According to MACE-MPA-0 (machine-learned potential), H3Na2Rb (space group Immm) has a volume of the conventional unit cell of 221.9 Å³, a number of atoms in the cell of 12 and a volume per atom of 18.49 Å³.
According to HSEsol, Co4Ga3In3Mn2 (space group I4/mmm) (remark: doubtful) has a unit cell volume (24 atoms) of 356.7 Å³.
According to PET-OMat-S (machine-learned potential), Te4V3 (space group R-3) has a cell volume V (hexagonal axes) of 1047 Å³, a number of formula units Z of 6 and a volume per atom of 24.92 Å³.
At the PBEsol level, Ba2MnO8P2 (space group C2/m) shows a conventional cell volume of 419.8 Å³ and a number of atoms in the cell of 26.
At the r2SCAN level, chromium(IV) oxide (space group Pa-3) shows a conventional cell volume of 104.8 Å³, a number of atoms in the cell of 12 and a volume per atom of 8.730 Å³.
According to r²SCAN+rVV10, Ru2Pd3Sb5 (space group Pnma) has a unit cell volume (Z = 4) of 779.2 Å³ and a volume per atom of 19.48 Å³.
According to vdW-DF2, ordered Ga0.5Al0.5Se (space group P-6m2) has a unit-cell volume (8 atoms) of 222.2 Å³ and a volume per atom of 27.78 Å³.
At the LDA level, Al2Se3 (space group Imm2) shows a unit cell volume of 236.5 Å³, a number of formula units Z of 2 and a volume per atom of 23.65 Å³.